First-principles data

Mn5Fe2 [C2/c, no. 15], (010) surface plane by r²SCAN → r²SCAN adsorption energy of O -1.50 eV, r²SCAN adsorption energy of N -1.38 eV, E_ads(N) − E_ads(O) (r2SCAN) 0.124 eV